DFT results

Calculations on BeZnO2 [Cm] with DFT-PBE yield a unit cell volume (24 atoms) of 224.8 Å³.
With DFT-HSE06, we obtain for Hf5Ru4Co [P4/mmm, No. 123] a cell volume V (Z = 1) of 165.8 Å³.
Calculations on Re3Ir5 [Pmm2] with DFT (LDA) yield a volume of the conventional unit cell (Z = 1) of 111.9 Å³ and a volume per atom of 13.99 Å³.
Calculations on Ni4CuAgAl2 [Cmmm, No. 65] with DFT-r2SCAN yield a cell volume V of 192.3 Å³ and a number of formula units Z of 2.
With DFT-r2SCAN, we obtain for LiMg2FeTe4 [I-42m, No. 121] a volume of the unit cell (Z = 2) of 510.7 Å³.
With DFT-PBEsol, we obtain for Ti8CuPdZn2 [I4/mmm, No. 139] a unit cell volume of 371.3 Å³, a number of formula units Z of 2 and a volume per atom of 15.47 Å³.
With PET-OMat-S (machine-learned potential), we obtain for La4PdPS2 [P2/m, No. 10] a cell volume (Z = 1) of 214.1 Å³ and a volume per atom of 26.76 Å³.
Calculations on K2AuI3Br2 [P-1, No. 2] with DFT-PBEsol yield a unit cell volume (8 atoms) of 297.4 Å³.